Computed values

r2SCAN+rVV10 gives C8H16N6O6S2 (No. 2) a m_e* of 6.90 m0.

r2SCAN+rVV10 predicts that RbTaOBr4 (No. 5) has a m_e* of 2.00 m0.

r2SCAN meta-GGA gives AgSbOSe (P4/nmm) a m_e* of 0.20 m0.

WC gives Sc2O2S (No. 164) a m_e* of 0.79 m0.

SG4 predicts that the lithium calcium lutetium fluoride LiCaLuF6 (No. 143) (remark: doubtful: the differences between the cells may be largely numerical noise or rounding) has a m_e* of 0.55 m0.

r2SCAN+rVV10 gives Tl2CaGeBr6 (No. 146) a m_e* of 1.00 m0.

r2SCAN+rVV10 gives LiIn3As2Se2 (No. 115) a m_e* of 0.09 m0.

r2SCAN meta-GGA gives K2BeS2 (Ibam) a m_e* of 0.37 m0.

r2SCAN meta-GGA predicts that CO2 (No. 60) has a m_e* of 0.72 m0.

r2SCAN meta-GGA predicts that the strontium titanium tin oxide Sr2TiSnO6 (No. 225) has a m_e* of 4.20 m0.

r2SCAN+rVV10 gives Hg3S2Se (C2/c) a m_e* of 0.29 m0.

DFT (PBEsol) predicts that the lanthanum lutetium oxide LaLuO3 (No. 10) ((1+1) SL) has a m_e* of 0.54 m0.

r2SCAN meta-GGA gives Zn3TeO6 (No. 146) a m_e* of 0.27 m0.

r2SCAN meta-GGA gives the francium potassium scandium fluoride Fr2KScF6 (No. 225) a m_e* of 0.42 m0.

r2SCAN+rVV10 gives C7H8AuBrN2 (No. 2) a m_e* of 1.30 m0.

r2SCAN+rVV10 predicts that C10H8Br4N2Pt (No. 7) has a m_e* of 7.20 m0.

r2SCAN+D3(BJ) predicts that C8H8Cl4 (No. 14) has a m_e* of 2.38 m0.

r2SCAN+rVV10 gives Cs2TeI2Br4 (No. 139) a m_e* of 0.37 m0.

r2SCAN-L gives the magnesium lutetium hafnium oxide MgLu2HfO6 (No. 148) a m_e* of 0.49 m0.

r2SCAN+rVV10 predicts that the lanthanum zinc selenide La2ZnSe4 (No. 11) has a m_e* of 0.41 m0.

r2SCAN meta-GGA predicts that Hg2GeS4 (I-4) has a m_e* of 0.20 m0.

HSEsol predicts that the rubidium tin zinc telluride Rb2SnZn2Te4 (No. 12) (remark: doubtful) has a m_e* of 0.38 m0.

r2SCAN+rVV10 gives BaSe2O5 (No. 15) a m_e* of 1.20 m0.

r2SCAN+D3(BJ) predicts that BeS (P-3m1) has a m_e* of 0.51 m0.